Calculated properties

Calculations on alpha-CaCr2O4 (at a temperature of 300 K) with r²SCAN+U yield a κ-weighted median phonon group velocity for transport along the least conductive direction of 3.0 km/s and a median lifetime of heat-carrying phonons along the direction of lowest thermal conductivity of 15 ps.